{"compound": "Co2 Na1 Se2", "space_group": "I4/mmm", "system": "double counting: fixed, bands: pbesol, kelvin: 600", "method": "PBEsol+DMFT at 600 K with a fixed double counting, paramagnetic", "DMFT spectral gap in the paramagnetic state [eV]": 0.0, "m*/m_DFT from DMFT": 3.98, "γ_DMFT per f.u. [mJ/(mol K²)]": 134.2, "max. long-lived local moment mz (DMFT, PM phase) [μ_B]": 1.56, "largest single-axis instantaneous local moment from dynamical mean-field theory [μ_B]": 1.90}